## chalcopyrite zinc silicon arsenide, (110) biaxial strain, ε = -3.6%
HSE results
lattice strain perpendicular to the (110) planes: 2.428 %